Calculated properties

crystal	space group	case	theory	remark	heat of formation [eV atom⁻¹]	experiment
hafnium indium germanide Hf4InGe7	I-4m2, tetragonal	-	DFT (r2SCAN)	-	-0.44	-
Cu9Al27As17PSe18	Pmm2	-	r2SCANh	-	-0.73	-
La3GeSe2	Immm, orthorhombic	-	r2SCAN+rVV10	-	-1.93	-
RuAl0.233Hf0.767	Pm-3m	random alloy	DFT (r2SCAN)	-	-0.84	-
Zr2P2Te	Immm, orthorhombic	-	DFT (r2SCAN)	-	-1.07	-
hafnium tantalum boride Hf3TaB4	Pm, monoclinic	-	DFT (r2SCAN)	-	-0.81	-
scandium bismuth arsenide Sc2BiAs	P63/mmc, hexagonal	-	DFT (r2SCAN)	-	-1.21	-
hafnium cobalt boride HfCo3B	Pm-3m, cubic	-	DFT (r2SCAN)	-	-0.30	-
titanium ruthenium aluminum boride Ti2Ru5AlB2	P4/mbm, tetragonal	-	DFT (r2SCAN)	-	-0.68	-
zinc selenide ZnSe	Fm-3m, cubic	-	DFT (r2SCAN)	-	-0.53	ZnSe (F-43m): formation enthalpy -163 kJ/mol (298 K)
cesium vanadium sulfide CsV14S4	P4/mmm, tetragonal	-	DFT (PBEsol)	-	-0.50	-
CuMgBeAlS4	Pc, monoclinic	-	DFT (r2SCAN)	-	-1.19	-
Si4GeSn3	Cm	-	hybrid DFT (HSE06)	-	0.15	-
Fr6Se2IBr	P-6m2	-	hybrid DFT (HSE06)	-	-1.22	-
Mg-Rh-Zn compound Mg2Rh2Zn3	C2/m, monoclinic	-	DFT (r2SCAN)	-	-0.39	-
Sr-Zr-Zn compound Sr3Zr4Zn10	P-6m2, hexagonal	-	r2SCAN+rVV10	-	-0.31	-
Ni-Ga-Al compound Ni6Ga2Al	C2/m, monoclinic	-	MACE-MPA-0 (machine-learned potential)	-	-0.33	-
Ni-Zn-Al compound Ni4ZnAl3	P4/mmm, tetragonal	-	TPSS	doubtful: it includes the strain energy of another functional's geometry	-0.57	-
lanthanum rhodium boride LaRhB	R3m, rhombohedral	-	DFT (r2SCAN)	-	-0.46	-
Sc-Pt-Au compound ScPt2Au	P4/mmm, tetragonal	-	DFT (r2SCAN)	-	-0.99	-
Mn-Nb-Al compound Mn2NbAl	Fm-3m, cubic	-	DFT (r2SCAN)	-	-0.23	-
Ba3Au4Zn2In2	P-3m1	-	DFT (r2SCAN)	-	-0.57	-
Nb-Au compound Nb3Au2	I4/mmm, tetragonal	-	DFT (r2SCAN)	-	-0.19	-
Na-In-Al-Sn compound Na2InAlSn4	P21, monoclinic	-	r2SCAN+rVV10	-	-0.18	-
Ba2IrH5	I4mm	-	r2SCAN+rVV10	doubtful: it includes the strain energy of another functional's geometry	-0.68	-
copper hafnium oxide Cu2HfO4	I41/a, tetragonal	-	r2SCAN+rVV10	-	-2.08	-
SrIrCuZn	R3m	-	DFT (PBEsol)	-	-0.16	-
KAgZrTeSe2	P21/m	-	r2SCAN+rVV10	-	-1.19	-
ZrSeHI	-	2D slab	DFT-LDA	-	-1.19	-
zinc nickel oxide ZnNi9O10	P-1, triclinic	-	r2SCAN+U	-	-1.27	-
Ca2BiMnO6	P21/c	-	DFT (r2SCAN)	-	-2.25	-
Hg5O4Br2	Ibam, orthorhombic	-	DFT (r2SCAN)	-	-0.45	-